{"formula": "hexagonal Al₉CaNi₂", "sg": "P6/mmm", "xc": "r²SCAN", "CIE 1976 lightness": 85, "color coordinate a*": -3, "CIELAB b*": 1, "CIELAB chroma": 4}
{"formula": "tetragonal AsPd₆Zn", "sg": "P4/mmm", "xc": "r²SCAN", "CIE 1976 lightness": 85, "color coordinate a*": 0.00, "CIELAB b*": 1, "CIELAB chroma": 1}
{"formula": "orthorhombic AsC₄Zr₆", "sg": "Cmcm", "xc": "r²SCAN", "CIE 1976 lightness": 72, "color coordinate a*": 0.00, "CIELAB b*": 0.00, "CIELAB chroma": 1}
{"formula": "tetragonal Pt₉ScTi₂", "sg": "P4/mmm", "xc": "r²SCAN", "CIE 1976 lightness": 83, "color coordinate a*": -3, "CIELAB b*": 0.00, "CIELAB chroma": 3}